First-principles data

We ran r2SCAN on Ni3Cu [Pmmm] and found that its dNN(Ni–Ni) is 2.44 Å and its dNN(Cu–Cu) is 2.48 Å.
When CaLa2NpN4 [Fmm2] is calculated with r2SCAN, the spin splitting between the valence band edges is 0.96 eV and the CBM offset between the two spin channels is 0.22 eV.
When Na2CuPS4 [I-42m, no. 121] is calculated with SOGGA11, the computed minimum direct energy gap is 1.615 eV.
When holes in Sr2H3I [P-3m1, no. 164] is calculated with r²SCAN + SOC, the S at carrier concentration 1e+18 cm⁻³ and T = 900 K is 580 μV/K, the S at carrier concentration 1e+19 cm⁻³ and T = 900 K is 383 μV/K and the S at carrier concentration 1e+20 cm⁻³ and T = 900 K is 190 μV/K.